Computed values

SrCo₂As₂ in I4/mmm | r2SCAN | net magnetic moment: 0.00 μB per formula unit
Tl₂W₃O₁₂ in C2/c | r²SCAN+U | net magnetic moment: 0.00 μB per formula unit
TmNi₂B₂C in I4/mmm | PBEsol (remark: 4f moments left out) | net magnetic moment: 0.00 μB per formula unit
KYCrO₃ in Imm2 | PBE (remark: not the ground state) | net magnetic moment: 3.08 μB per formula unit
EuMg2Ag in Cmcm | r2SCAN | net magnetic moment: 0.00 μB per formula unit
Tl₂OsBr₆ in Fm3̄m | PBEsol (remark: another spin order may be lower) | net magnetic moment: 2.00 μB per formula unit
MnIn₂PaO₆ in R3 | r²SCAN+U | net magnetic moment: 5.87 μB per formula unit
Y₃TaN₄ in Cmmm | r2SCAN | net magnetic moment: 0.00 μB per formula unit